Computed values

According to DFT (r2SCAN), MgNH (space group P6/m) has an rms thermal displacement of Mg atoms parallel to c at 298 K of 0.092 Å, an rms displacement of Mg perpendicular to c at 298 K of 0.108 Å, an rms thermal displacement of N atoms parallel to c at 298 K of 0.096 Å, an rms displacement of N perpendicular to c at 298 K of 0.102 Å, an rms thermal displacement of H atoms parallel to c at 298 K of 0.282 Å and an rms displacement of H perpendicular to c at 298 K of 0.167 Å. According to DFT (r2SCAN), the (100) surface plane of Heusler YPd2In (outermost layer YIn, subsurface 2 Pd) has a work function φ of 3.34 eV. At the r2SCAN+rVV10 level, melt-quenched amorphous La0.92Hf0.08O1.362N0.118 (remark: a learned potential made the glass; this method failed its lab check; its conductivities tend to be low) shows a thermal conductivity at 100 K from Allen-Feldman theory of 0.440 W m⁻¹ K⁻¹, a thermal conductivity at 150 K from Allen-Feldman theory of 0.566 W m⁻¹ K⁻¹, a thermal conductivity at 200 K from Allen-Feldman theory of 0.644 W m⁻¹ K⁻¹, a thermal conductivity at 250 K from Allen-Feldman theory of 0.693 W m⁻¹ K⁻¹, a thermal conductivity at 400 K from Allen-Feldman theory of 0.761 W m⁻¹ K⁻¹ and a thermal conductivity at 500 K from Allen-Feldman theory of 0.779 W m⁻¹ K⁻¹. According to DFT (r2SCAN), Sc2SbS (space group Pnma) has a CIELAB lightness L* of 65, a CIE 1976 a* coordinate of -2, a colour coordinate b* of -1 and a chroma C* of 3. At the B3LYP level, alpha-InCl (space group P213) (on the r2SCAN+rVV10 structure) (remark: it relaxed far from the starting structure) shows a calculated energy gap of 3.19 eV. At the hybrid DFT (HSE06) level, TlVSbI6 (space group P312) shows a max abs(m) in V atomic spheres of 2.69 Bohr magnetons. At the r2SCAN+rVV10 level, GeAsP (space group P2_1) shows a c_v at 298 K of 0.377 kJ/(kg K). At the DFT-PBEsol level, Hf2ZrTi3N6 (space group C2/m) (+1.6% uniaxial strain along [100]) shows a lowest zone-centre optic mode frequency (negative when imaginary) of 91.70 cm⁻¹. At the DFT-PBEsol level, CoAuAgSn2 (space group P3m1) (ferromagnetic (0001) planes stacked antiferromagnetically) shows an average volume per atom of 18.6 Å³/atom. At the DFT (r2SCAN) level, LaAgZn11 (space group C2/m) shows a d_NN(Zn–Zn) of 2.56 Å, a minimum silver–zinc bond distance d_min of 2.58 Å and a minimum lanthanum–zinc bond distance d_min of 3.22 Å. According to r2SCAN+rVV10, Cmcm DyCl3(001) on F-43m BN(110) has a work of separation of 0.267 J/m^2, a closest atomic contact across the interface of 2.93 Å and an interface dipole Δ of -0.152 eV. At the DFT-PBEsol level, ZnAl2SnN4 (space group I-4) (remark: without LO-TO splitting) shows a highest-frequency Γ mode without LO–TO splitting of 701 cm⁻¹. According to r2SCAN+rVV10, C4H7LiO6 (space group P2_1/c) has an electron DOS mass m_de of 7.6 m_e, an effective conduction band density of states (300 K) of 5.3e+20 cm^-3, an energy of the next conduction band above the lowest one of 0.00 eV, a hole effective mass of 44 m_e, a hole density-of-states effective mass of 21 m_e and an effective density of states in the valence band at 300 K of 2.4e+21 cm^-3. According to G0W0 with the Bethe-Salpeter equation (from r2SCAN), C13H7NF4 (space group P-1) has a calculated optical bandgap at the G0W0/BSE level of 3.35 eV, a G0W0-BSE energy of the first direct exciton of 3.35 eV, a calculated binding energy of the exciton associated with the optical gap of 1.36 eV and a lowest singlet exciton binding energy based on G0W0 quasiparticle energies of 1.36 eV. According to DFT (r2SCAN), Zn3Ta2O8 (space group C2/c) has a C11 of 240 GPa, a C12 of 120 GPa, a C13 of 109 GPa, a C22 of 169 GPa, a C23 of 106 GPa and a C33 of 155 GPa. According to DFT (r2SCAN), the (210) surface of Ni2CuAl (space group Fm-3m) has a work function φ of 4.52 eV.